Computed values

PtP2O6F2 (P-3), holes by HSE06 + spin-orbit coupling (remark: The holes are so heavy that they may hop rather than move in bands, which the calculation assumes) => thermopower at 300 K for a doping level of 1e+18 cm⁻³ 844 μV/K, thermopower at 300 K for a doping level of 1e+19 cm⁻³ 646 μV/K, thermopower at 300 K for a doping level of 1e+20 cm⁻³ 448 μV/K, thermopower at 300 K for a doping level of 1e+21 cm⁻³ 249 μV/K
Mn$_2$ScSi$_2$ (I4/mmm, no. 139) by MACE-MPA-0 (machine-learned potential) => average volume per atom 14.6 A^3/atom
Co$_2$TlCs$_3$F$_8$ (P-3m1, no. 164) by HSE06 => theoretical E$_g$ 5.09 eV
C$_{10}$H$_9$NO$_6$ (P-1, no. 2) by r2SCAN+rVV10 => distance to the convex hull 348 meV atom⁻¹, E$_{coh}$ per atom 4.97 eV/atom, calculated density 1.67 g cm⁻³